formula  symmetry  system  theory  result
Ag2HgSiTe4  Pc  temperature: 600, bands: hse06, carriers: electrons, doping: 19  phonons at Γ and the response to a field (r2SCAN)  ε_static as supplied to AMSET 14.3; effective POP energy 10 meV
P-3m1 PtS2(0001)/I4_1/a BaAu2O4(100)  -  -  r2SCAN+rVV10 with HSE06 band edges  hole barrier from PtS2 into BaAu2O4 1.45 eV; electron barrier from BaAu2O4 into PtS2 -0.35 eV